{"formula": "MgTiCu4Zn2", "sg": "P4/mmm", "xc": "DFT (r2SCAN)", "G [GPa]": 46.1, "E-modulus [GPa]": 122, "ν": 0.33, "ρ [g cm⁻³]": 7.10, "bulk modulus of elasticity [GPa]": 118, "AU": 4.4}
{"formula": "Br3Cl3GdK3", "sg": "R3, #146", "xc": "r2SCAN+rVV10", "energy above the ground-state hull [meV/atom]": 46, "E_coh [eV atom⁻¹]": 3.79, "ρ [g cm⁻³]": 2.99}
{"formula": "Eu2O2(SO4) (europium oxysulfate)", "sg": "C2/c, #15", "xc": "DFT-LDA", "formation energy from the elements [eV atom⁻¹]": -2.76}
{"formula": "Si2SrZn4", "sg": "Cmmm, #65", "xc": "DFT (r2SCAN)", "small-sphere absorption in water over the 400–700 nm range [μm²/μm³]": 8.6, "small-sphere absorption in water over the 700–1350 nm range [μm²/μm³]": 5.3}
{"formula": "film of rhombohedral BiFeO3(11-20) on SiC(110) [F-43m]", "xc": "r2SCAN+rVV10", "work of separation per unit area [J/m2]": 3.54, "shortest nearest-neighbour distance across the interface [angstrom]": 1.65, "potential step due to the interface dipole [eV]": -0.93}
{"formula": "PbRb2S4Th", "sg": "P2/m, #10", "xc": "DFT (PBEsol)", "calculated energy band gap [eV]": 1.81}
{"formula": "ZnInF3", "sg": "Cmcm", "case": "electrons", "xc": "HSE06 + SOC", "thermoelectric power at 900 K and a carrier density of 1e+18 cm⁻³ [μV K⁻¹]": -57, "thermoelectric power at 900 K and a carrier density of 1e+19 cm⁻³ [μV K⁻¹]": -317, "thermoelectric power at 900 K and a carrier density of 1e+20 cm⁻³ [μV K⁻¹]": -291, "thermoelectric power at 900 K and a carrier density of 1e+21 cm⁻³ [μV K⁻¹]": -81}
{"formula": "Na2HgO2", "sg": "I4/mmm", "xc": "DFT (r2SCAN)", "u_rms of Na along c at 298 K [angstrom]": 0.106, "Na RMS displacement ⊥ c at 298 K [angstrom]": 0.114, "u_rms of Hg along c at 298 K [angstrom]": 0.090, "Hg RMS displacement ⊥ c at 298 K [angstrom]": 0.106, "u_rms of O along c at 298 K [angstrom]": 0.095, "O RMS displacement ⊥ c at 298 K [angstrom]": 0.116}